Computed values

| Crystal | Space group | Theory | Result |
|---|---|---|---|
| TlPbSbBr₆ | P-31c, trigonal | r2SCAN+rVV10 | electron density of states mass 2.5 m_e; effective density of conduction states at 300 K 9.7e+19 per cm³; distance to the next conduction band 0.00 eV; hole mass 0.61 m_e; hole density of states mass 0.58 m_e; effective density of valence states at 300 K 1.1e+19 per cm³ |
| Rb₂Np₃O₈(TeO₃)₂ | P-1, triclinic | r2SCAN | electron density of states mass 12 m_e; effective density of conduction states at 300 K 1.1e+21 per cm³; distance to the next conduction band of its spin 0.01 eV; hole density of states mass 22 m_e; effective density of valence states at 300 K 2.6e+21 per cm³; distance to the next valence band of its spin 0.08 eV |
| SrAg2GeSeS3 | P1 | r2SCAN | electron density of states mass 0.27 m_e; effective density of conduction states at 300 K 3.6e+18 per cm³; distance to the next conduction band 1.48 eV; hole mass 0.44 m_e; hole density of states mass 0.46 m_e; effective density of valence states at 300 K 7.9e+18 per cm³ |
| MgV₂O₄ | P1, triclinic | r2SCAN+U | electron density of states mass 3.0 m_e; effective density of conduction states at 300 K 1.3e+20 per cm³; distance to the next conduction band of its spin 0.16 eV; distance to the conduction bottom of the other spin 0.08 eV; hole mass 12 m_e; hole density of states mass 6.4 m_e |
| MnNpI₆ | P-31m, trigonal | r2SCAN+U+rVV10 | electron density of states mass 7.1 m_e; effective density of conduction states at 300 K 4.8e+20 per cm³; distance to the next conduction band of its spin 0.02 eV; hole mass 5.8 m_e; hole density of states mass 8.9 m_e; effective density of valence states at 300 K 6.6e+20 per cm³ |
| Li₂LaIO₆ | R-3, rhombohedral | r2SCAN | electron density of states mass 3.2 m_e; effective density of conduction states at 300 K 1.5e+20 per cm³; distance to the next conduction band 1.70 eV; hole mass 3.3 m_e; hole density of states mass 13 m_e; effective density of valence states at 300 K 1.2e+21 per cm³ |
| Ba₃HfTi₂O₉ | P-3m1, trigonal | r2SCAN | electron density of states mass 2.7 m_e; effective density of conduction states at 300 K 1.1e+20 per cm³; distance to the next conduction band 0.00 eV; hole mass 2.1 m_e; hole density of states mass 6.2 m_e; effective density of valence states at 300 K 3.9e+20 per cm³ |
| LiVHP₂O₇ | P-1, triclinic | r2SCAN+U | electron density of states mass 0.56 m_e; effective density of conduction states at 300 K 1e+19 per cm³; distance to the next conduction band of its spin 0.64 eV; hole density of states mass 35 m_e; effective density of valence states at 300 K 5.1e+21 per cm³; distance to the next valence band of its spin 0.01 eV |
| La₃NiAlS₇ | P6₃, hexagonal | r2SCAN | electron density of states mass 6.5 m_e; effective density of conduction states at 300 K 4.2e+20 per cm³; distance to the next conduction band of its spin 0.00 eV; hole mass 4.3 m_e; hole density of states mass 10 m_e; effective density of valence states at 300 K 8.5e+20 per cm³ |
| RbSnH₃ | Pnma, orthorhombic | r2SCAN | electron density of states mass 0.80 m_e; effective density of conduction states at 300 K 1.8e+19 per cm³; distance to the next conduction band 0.13 eV; hole mass 2.0 m_e; hole density of states mass 4.7 m_e; effective density of valence states at 300 K 2.5e+20 per cm³ |
| Ag₂RuF₆ | C2/m, monoclinic | r2SCAN | electron density of states mass 17 m_e; effective density of conduction states at 300 K 1.8e+21 per cm³; distance to the next conduction band of its spin 0.00 eV; hole mass 8.1 m_e; hole density of states mass 9.1 m_e; effective density of valence states at 300 K 6.9e+20 per cm³ |
| Rb₂NaTiF₆ | Immm, orthorhombic | r2SCAN+U | electron density of states mass 17 m_e; effective density of conduction states at 300 K 1.8e+21 per cm³; distance to the next conduction band of its spin 0.00 eV; distance to the conduction bottom of the other spin 0.62 eV; hole mass 35 m_e; hole density of states mass 11 m_e |
| Ce₃PuO₈ | R-3m, rhombohedral | r2SCAN | electron density of states mass 16 m_e; effective density of conduction states at 300 K 1.6e+21 per cm³; distance to the next conduction band of its spin 0.00 eV; hole mass 21 m_e; hole density of states mass 8.7 m_e; effective density of valence states at 300 K 6.4e+20 per cm³ |
| Ba₄MnSn₃O₁₂ | Im-3m, cubic | r2SCAN+U | electron density of states mass 2.2 m_e; effective density of conduction states at 300 K 8.4e+19 per cm³; distance to the next conduction band of its spin 0.05 eV; distance to the conduction bottom of the other spin 1.11 eV; hole mass 2.5 m_e; hole density of states mass 3.5 m_e |
| Nb₂Pd₃S₈ | Pbam, orthorhombic | r2SCAN | electron density of states mass 2.7 m_e; effective density of conduction states at 300 K 1.1e+20 per cm³; distance to the next conduction band 0.00 eV; hole mass 1.3 m_e; hole density of states mass 2.3 m_e; effective density of valence states at 300 K 8.5e+19 per cm³ |
| CaBiTi(PO₄)₃ | R3c, rhombohedral | r2SCAN | electron density of states mass 33 m_e; effective density of conduction states at 300 K 4.8e+21 per cm³; distance to the next conduction band 0.00 eV; hole mass 2.0 m_e; hole density of states mass 1.9 m_e; effective density of valence states at 300 K 6.5e+19 per cm³ |
| Rb2AmTe3O12 | R-3m | r2SCAN | electron density of states mass 6.1 m_e; effective density of conduction states at 300 K 3.7e+20 per cm³; distance to the next conduction band of its spin 0.01 eV; hole mass 9.0 m_e; hole density of states mass 6.4 m_e; effective density of valence states at 300 K 4.1e+20 per cm³ |
| Cs2RbScBr6 | Pmmn | r2SCAN+rVV10 | electron density of states mass 10 m_e; effective density of conduction states at 300 K 8e+20 per cm³; distance to the next conduction band 0.00 eV; hole mass 2.8 m_e; hole density of states mass 6.5 m_e; effective density of valence states at 300 K 4.1e+20 per cm³ |
| KCoScBr₆ | C2, monoclinic | r2SCAN+U+rVV10 | electron density of states mass 16 m_e; effective density of conduction states at 300 K 1.7e+21 per cm³; distance to the next conduction band of its spin 0.37 eV; hole mass 7.6 m_e; hole density of states mass 8.4 m_e; effective density of valence states at 300 K 6.1e+20 per cm³ |
| C₁₈H₁₈BNO | P-1, triclinic | r2SCAN+rVV10 | electron density of states mass 4.6 m_e; effective density of conduction states at 300 K 2.5e+20 per cm³; distance to the next conduction band 0.10 eV; hole mass 18 m_e; hole density of states mass 9.9 m_e; effective density of valence states at 300 K 7.9e+20 per cm³ |
| K3Cr2P3S12 | P21/c | r2SCAN+rVV10 | electron density of states mass 12 m_e; effective density of conduction states at 300 K 9.8e+20 per cm³; distance to the next conduction band of its spin 0.00 eV; hole mass 34 m_e; hole density of states mass 8.7 m_e; effective density of valence states at 300 K 6.4e+20 per cm³ |
| Na₂Nb₂O₅Cl₂ | I4/mmm, tetragonal | r2SCAN | electron density of states mass 1.2 m_e; effective density of conduction states at 300 K 3.5e+19 per cm³; distance to the next conduction band 0.03 eV; hole mass 1.7 m_e; hole density of states mass 3.9 m_e; effective density of valence states at 300 K 2e+20 per cm³ |
| Cs₂NaInBi₂ | Ibam, orthorhombic | r2SCAN+rVV10 | electron density of states mass 0.12 m_e; effective density of conduction states at 300 K 1e+18 per cm³; distance to the next conduction band 0.12 eV; hole mass 0.67 m_e; hole density of states mass 0.96 m_e; effective density of valence states at 300 K 2.4e+19 per cm³ |
| C15H10ClNOS2 | P-1 | r2SCAN+rVV10 | electron density of states mass 6.9 m_e; effective density of conduction states at 300 K 4.6e+20 per cm³; distance to the next conduction band 0.10 eV; hole mass 8.9 m_e; hole density of states mass 11 m_e; effective density of valence states at 300 K 9.6e+20 per cm³ |